Computed values

ErGeTi (space group #129) by r2SCAN, harmonic, at constant volume -> r²SCAN-calculated harmonic lattice heat capacity Cv at 298 K 70.8 J/(mol K)
Al2InLa5 (space group #140) by r2SCAN meta-GGA -> hull distance 25 meV per atom, cohesive energy per atom 4.06 eV/atom, electronic density of states at the Fermi level N(EF) 0.79 per eV per atom, γ_band 14.80 mJ/(mol K²), crystallographic density Dx 5.58 g/cm3
Pt2Ga3 with Au on 4 of 8 Pt sites and Al on 2 of 12 Ga sites by r2SCAN meta-GGA (remark: it fails the test of stability) -> reaction volume change ΔV/V0 (elements → compound) -0.721 %, formation enthalpy -0.465 eV/atom, E_hull (compound itself excluded from the hull) 0.062 eV/atom
amorphous Ti79La13Nb8 oxide by r2SCAN+rVV10 (remark: a learned potential made the glass) -> vibrational entropy S_vib at 300 K 2.18 k_B per atom, energy of zero-point motion 72.1 meV per atom
Pt3RhSr2 (space group #166) by r2SCAN meta-GGA -> hull distance 0.0 meV per atom, cohesive energy per atom 5.17 eV/atom, electronic density of states at the Fermi level N(EF) 0.33 per eV per atom, γ_band 4.62 mJ/(mol K²), crystallographic density Dx 12.19 g/cm3, formation energy with SOC -0.797 eV/atom
CaNbIr (space group P4/nmm) by r2SCAN meta-GGA -> hull distance 16 meV per atom, cohesive energy per atom 5.67 eV/atom, electronic density of states at the Fermi level N(EF) 0.70 per eV per atom, γ_band 4.95 mJ/(mol K²), crystallographic density Dx 7.69 g/cm3, formation energy with SOC -0.456 eV/atom
Ba4O6Rh (space group #139) by r2SCAN meta-GGA -> hull distance 15 meV per atom, cohesive energy per atom 5.16 eV/atom, electronic density of states at the Fermi level N(EF) 0.24 per eV per atom, γ_band 6.3 mJ/(mol K²), crystallographic density Dx 6.45 g/cm3
Lu4N17Na2PSi8 (space group #8) by a learned potential, harmonic, on a structure that the potential relaxed and DFT didn't -> ω_upper/ω_lower of the lowest phonon gap (MLIP, 1 if none) 1.01, vibrational zero-point energy calculated with a machine learning force field 95.2 meV per atom, harmonic lattice entropy at 298 K from ML force field phonons 464 J/(mol K)
B2Ir2Pt (space group #139) by r2SCAN meta-GGA -> hull distance 64 meV per atom, cohesive energy per atom 6.67 eV/atom, electronic density of states at the Fermi level N(EF) 0.39 per eV per atom, γ_band 4.55 mJ/(mol K²), crystallographic density Dx 17.16 g/cm3, formation energy with SOC -0.200 eV/atom
InLaO3 (space group #185) by r2SCAN meta-GGA -> heat capacity at constant volume (50 K) 19.5 J/(mol K), heat capacity at constant volume (100 K) 49.0 J/(mol K), heat capacity at constant volume (200 K) 87.0 J/(mol K), heat capacity at constant volume (298 K) 104.0 J/(mol K), heat capacity at constant volume (600 K) 118.5 J/(mol K), heat capacity at constant volume (1000 K) 122.5 J/(mol K)
a-Ge9As47Te44 by r2SCAN+rVV10 (remark: a learned potential made the glass) -> vibrational entropy S_vib at 300 K 5.32 k_B per atom, energy of zero-point motion 23.2 meV per atom
(10-11)-oriented Co2Sb3 surface (space group #167), slab thickness = 10.5 Å by PBEsol+DMFT -> electronic heat capacity coefficient 19.015 mJ/(mol K²)
Pd3Sn with Ag on 6 of 15 Pd sites and Pb on 2 of 5 Sn sites by r2SCAN meta-GGA (remark: it fails the test of stability) -> reaction volume change ΔV/V0 (elements → compound) -8.67 %, formation enthalpy -0.262 eV/atom, E_hull (compound itself excluded from the hull) 0.075 eV/atom
Ce4N8Pa3U (space group #166) by r2SCAN meta-GGA -> hull distance 3 meV per atom, cohesive energy per atom 6.67 eV/atom, electronic density of states at the Fermi level N(EF) 0.63 per eV per atom, γ_band 23.7 mJ/(mol K²), crystallographic density Dx 10.61 g/cm3, formation energy with SOC -1.768 eV/atom
HfNZr3 (space group #31) by r2SCAN meta-GGA -> hull distance 17 meV per atom, cohesive energy per atom 6.47 eV/atom, electronic density of states at the Fermi level N(EF) 0.61 per eV per atom, γ_band 7.15 mJ/(mol K²), crystallographic density Dx 8.06 g/cm3, formation energy with SOC -0.826 eV/atom
GeNV2 (space group #166) by r2SCAN meta-GGA -> hull distance 67 meV per atom, cohesive energy per atom 5.29 eV/atom, electronic density of states at the Fermi level N(EF) 0.52 per eV per atom, γ_band 4.88 mJ/(mol K²), crystallographic density Dx 6.45 g/cm3
BiMoO4 (space group #63) by r2SCAN+U -> hull distance 42 meV per atom, electronic density of states at the Fermi level N(EF) 0.09 per eV per atom, γ_band 1.26 mJ/(mol K²), crystallographic density Dx 7.47 g/cm3, formation energy with SOC -1.680 eV/atom
Ba2Pt4GeSb3 (space group P-4m2) by r2SCAN meta-GGA -> hull distance 18 meV per atom, cohesive energy per atom 4.70 eV/atom, electronic density of states at the Fermi level N(EF) 0.48 per eV per atom, γ_band 11.3 mJ/(mol K²), crystallographic density Dx 10.56 g/cm3, formation energy with SOC -0.839 eV/atom
AmEuO4 (space group #166) by r2SCAN meta-GGA -> cohesive energy per atom 5.57 eV/atom, electronic density of states at the Fermi level N(EF) 0.31 per eV per atom, γ_band 4.32 mJ/(mol K²), crystallographic density Dx 9.78 g/cm3, formation energy with SOC -3.026 eV/atom
Ca5Sb2Te2 (space group #64) by r2SCAN+rVV10 -> heat capacity at constant volume (50 K) 92.7 J/(mol K), heat capacity at constant volume (100 K) 167.4 J/(mol K), heat capacity at constant volume (200 K) 207.0 J/(mol K), heat capacity at constant volume (298 K) 216.0 J/(mol K), heat capacity at constant volume (600 K) 222.3 J/(mol K), heat capacity at constant volume (1000 K) 224.1 J/(mol K)
VPd4Al (space group P4/mmm) by r2SCAN meta-GGA -> hull distance 47 meV per atom, cohesive energy per atom 4.63 eV/atom, electronic density of states at the Fermi level N(EF) 0.62 per eV per atom, γ_band 8.70 mJ/(mol K²), crystallographic density Dx 9.62 g/cm3
CoSSe (space group #198) by r2SCAN meta-GGA -> hull distance 24 meV per atom, cohesive energy per atom 3.78 eV/atom, electronic density of states at the Fermi level N(EF) 0.29 per eV per atom, γ_band 2.07 mJ/(mol K²), crystallographic density Dx 6.07 g/cm3
Al3CdRu2 (space group #65) by PBEsol+DMFT -> electronic heat capacity coefficient 5.208 mJ/(mol K²)
GeSn (space group #51) by r2SCAN meta-GGA -> lowest Γ-point phonon frequency excluding acoustic modes (imaginary reported as negative) 55.53 cm⁻¹, mean linear expansion coefficient α at 300 K 6.857 10⁻⁶/K, Gruneisen gamma at 300 K 0.807, Cp at 300 K 47.76 J/(mol K), absolute entropy at 298.15 K 75.04 J/(mol K)